Simulation summary

Formula; Symmetry; Theory; Energy gap E_g of the band structure used, at the HSE06+SOC level [eV]
CsAg(SeO4)2; C2/m; r2SCAN's bands fitted to HSE06's (with spin-orbit coupling); 2.06